[r²SCAN+rVV10] trigonal CaZn₂BiSb (No. 156): interband imaginary permittivity ε″ at 3 eV = 30, interband imaginary permittivity ε″ at 5 eV = 8.7
[DFT (r2SCAN)] tetragonal Sc₅PtAg₄ (No. 123): interband imaginary permittivity ε″ at 3 eV = 7.1, interband imaginary permittivity ε″ at 5 eV = 7.5
[DFT (r2SCAN)] Li2RhPtCd2In2 (P-4m2): interband imaginary permittivity ε″ at 0.5 eV = 42, interband imaginary permittivity ε″ at 0.75 eV = 21, interband imaginary permittivity ε″ at 1 eV = 16, interband imaginary permittivity ε″ at 1.25 eV = 9.2, interband imaginary permittivity ε″ at 1.5 eV = 5.4, interband imaginary permittivity ε″ at 2 eV = 6.2
[r²SCAN+rVV10] rhombohedral Ca₂RhGa (No. 160): interband imaginary permittivity ε″ at 0.5 eV = 83, interband imaginary permittivity ε″ at 0.75 eV = 20, interband imaginary permittivity ε″ at 1 eV = 8.1, interband imaginary permittivity ε″ at 1.25 eV = 8.8, interband imaginary permittivity ε″ at 1.5 eV = 12, interband imaginary permittivity ε″ at 2 eV = 8.4
[r²SCAN+rVV10] monoclinic BaBi₂Sb (No. 12): interband imaginary permittivity ε″ at 0.5 eV = 33, interband imaginary permittivity ε″ at 0.75 eV = 32, interband imaginary permittivity ε″ at 1 eV = 27, interband imaginary permittivity ε″ at 1.25 eV = 31, interband imaginary permittivity ε″ at 1.5 eV = 23, interband imaginary permittivity ε″ at 2 eV = 19
[DFT (r2SCAN)] orthorhombic Au₃Sb (No. 62): interband imaginary permittivity ε″ at 3 eV = 11, interband imaginary permittivity ε″ at 5 eV = 5.6
[DFT (r2SCAN)] orthorhombic KGa (No. 62): interband imaginary permittivity ε″ at 0.5 eV = 15, interband imaginary permittivity ε″ at 0.75 eV = 4.8, interband imaginary permittivity ε″ at 1 eV = 2.3, interband imaginary permittivity ε″ at 1.25 eV = 2.4, interband imaginary permittivity ε″ at 1.5 eV = 3.1, interband imaginary permittivity ε″ at 2 eV = 10
[DFT (r2SCAN)] SrNi2Ga2 (I4/mmm): interband imaginary permittivity ε″ at 3 eV = 7.1, interband imaginary permittivity ε″ at 5 eV = 4.3